Simulation summary

Compound	Space group	Method	Result
rhombohedral Ni₃CdInS₂	R3̄m	r2SCAN	phonon-limited resistivity at 300 K along the best direction in r2SCAN 11.66 μΩ cm; ratio of the highest to the lowest resistivity by direction in r2SCAN 3; phonon-limited resistivity at 77 K by Ziman's formula in r2SCAN 2.31 μΩ cm; rise of the phonon-limited resistivity with temperature at 300 K in r2SCAN 0.38 % per K; Drude lifetime of the electrons at 300 K 22.3 fs; plasma energy in r2SCAN 3.83 eV
In3BO3	P63/m	r2SCAN	volume 16.0 Å³ per atom